First-principles data

Crystal	Symmetry	Method	Result
Cs2MnF4 (cesium tetrafluoromanganate(II))	I4/mmm, tetragonal	r2SCANh	cell volume V (14 atoms) 273.8 Å³
Ta2Se3	P21/m, monoclinic	PET-OMat-S (machine-learned potential)	cell volume V 205.0 Å³; number of formula units Z 2
Co6NiMnB4	Amm2, orthorhombic	MACE-MPA-0 (machine-learned potential)	conventional cell volume (24 atoms) 207.8 Å³
W (wolfram)	Im-3m, cubic	SCAN	conventional cell volume 30.91 Å³; number of atoms in the cell 2
CoTa2O6	P42/mnm	SevenNet-0 (machine-learned potential)	unit cell volume 212.3 Å³; number of formula units Z 2
Sr2LaTaO6	C2/m	r2SCAN	cell volume 303.7 Å³; number of formula units Z 2; volume per atom 15.18 Å³
Pt3Sc2Si2	Pbam, orthorhombic	revTPSS	cell volume V (Z = 2) 221.3 Å³
Hg6S3SeTe2	P3m1, trigonal	PBEsol	unit cell volume 345.7 Å³; number of formula units Z 1